formula & space group & theory & remark & result \\
\hline
TaVGeC & P-3m1 & DFT (r2SCAN) & - & unit-cell volume 103.8 Å³; number of atoms in the cell 8 \\
AlGa$_{2}$InP$_{4}$ & C2/m & GFN1-xTB (tight binding) & - & unit cell volume 298.9 Å³; number of formula units Z 2 \\
Zr4In2CP & P-3m1 & DFT (r2SCAN) & - & volume of the unit cell 159.0 Å³; number of formula units Z 1 \\
Au$_{2}$Br$_{5}$ClCs$_{2}$ & Fmm2 & PBE+D3 & - & conventional cell volume 1381 Å³; number of formula units Z 4; volume per atom 34.52 Å³ \\
AuPt$_{5}$ & Cmmm & DFT-PBEsol & - & unit cell volume 183.8 Å³; number of formula units Z 2 \\
Ti2BC & Amm2 & PET-MAD-S 1.6 (machine-learned potential) & - & cell volume (Z = 2) 78.44 Å³ \\
Au$_{2}$ScSi$_{2}$ & I4/mmm & hybrid DFT (HSE06) & - & conventional cell volume 175.1 Å³; number of formula units Z 2 \\
Al$_{3}$Co$_{2}$Cu$_{2}$Ru & I4mm & DFT-PBEsol & doubtful: it relaxed to a cell whose proportions differ from the given one's by over 8% & unit-cell volume 194.6 Å³; number of formula units Z 2 \\